Calculated properties

We ran r2SCAN+U fit to orders on Ca2V3O8 in C2/m, #12 and found that its magnon bandwidth by the fit to orders is 74 meV, its Curie-Weiss temperature by the fit to orders is 78 K and its spin-wave stiffness by the fit to orders is 40 meV Å².